Simulation summary

formula, space group, method, remark, result
C15 HfZn2, Fd-3m, SevenNet-l3i5 (machine-learned potential), -, unit-cell volume 398.3 Å³; number of atoms in the cell 24; volume per atom 16.59 Å³
Hf2S5Se3Sn2, "Cm, #8", PET-OMAD-S+D3(BJ) (machine-learned potential), -, unit-cell volume 526.5 Å³; number of formula units Z 2
S6Sn2Ti, "C2/m, #12", rVV10, -, unit-cell volume 405.4 Å³; number of formula units Z 2
MgZr, "P4/nmm, #129", r2SCAN, -, unit-cell volume 91.96 Å³; number of atoms in the cell 4
V2AgO6, P-1, PBEsol, -, unit-cell volume (Z = 1) 119.4 Å³
CdGeIn2O4, "P-3m1, #164", r2SCAN+rVV10, -, unit-cell volume (8 atoms) 120.0 Å³
Ta2V3, "Fmmm, #69", rev-vdW-DF2, -, unit-cell volume (20 atoms) 305.1 Å³
C14H14Cl4O, "P-1, #2", r2SCAN+rVV10, -, unit-cell volume (66 atoms) 645.5 Å³
LiGaPb2O6, P-31m, r2SCAN, -, unit-cell volume (Z = 1) 118.1 Å³; volume per atom 11.81 Å³
C2LiO2, "C2/m, #12", HSE06, -, unit-cell volume 225.5 Å³; number of atoms in the cell 20
Co5PdMn2, R3m, r2SCAN, -, "unit-cell volume (hexagonal axes, Z = 3) 294.7 Å³"
Se4SnZr, "P2/m, #10", r2SCAN+rVV10, -, unit-cell volume (6 atoms) 156.8 Å³
AuBiCa, "P63mc, #186", r2SCAN+rVV10, -, unit-cell volume 154.0 Å³; number of formula units Z 2
C2GeSn3, "P3m1, #156", CHGNet 0.3.0 (machine-learned potential), doubtful: it relaxed to a cell whose proportions differ from the given one's by over 8%, unit-cell volume (6 atoms) 119.5 Å³
SnF2, P42/mnm, PBE, -, unit-cell volume 118.4 Å³; number of atoms in the cell 6
Pb4S4SnTe, "R3m, #160", r2SCAN+rVV10, -, "unit-cell volume (hexagonal axes, 30 atoms) 816.6 Å³"
Ta2O5, Cm, r2SCAN, -, unit-cell volume (42 atoms) 540.0 Å³
Ti2MoRu, P4/mmm, PET-MAD-S 1.6 (machine-learned potential), -, unit-cell volume 60.84 Å³; number of formula units Z 1; volume per atom 15.21 Å³
CaBiSbTiO6, R3, PBEsol+U, -, "unit-cell volume (hexagonal axes, 30 atoms) 414.5 Å³"
CdHg3Te4, "Pmn21, #31", PBEsol, -, unit-cell volume 552.7 Å³; number of formula units Z 2
CdLaLiP2, "Pmmm, #47", PBEsol, -, unit-cell volume (5 atoms) 95.76 Å³
germanium(II) iodide (GeI2), "P63mc, #186", r2SCAN+rVV10, -, unit-cell volume 213.3 Å³; number of atoms in the cell 6; volume per atom 35.56 Å³
BiGeTa6, "P4/nmm, #129", r2SCAN, -, unit-cell volume 620.2 Å³; number of atoms in the cell 32; volume per atom 19.38 Å³
K2PbTe4Zr, "P2/m, #10", r2SCAN, -, unit-cell volume (Z = 1) 284.2 Å³